Co4HfTaSi4 (Cmmm); PET-OMat-S (machine-learned potential); cell volume V (Z = 2) 261.1 Å³
Na2Sc(CO3)(PO4) (P21/m); PBE0; cell volume V 322.1 Å³; number of atoms in the cell 24; volume per atom 13.42 Å³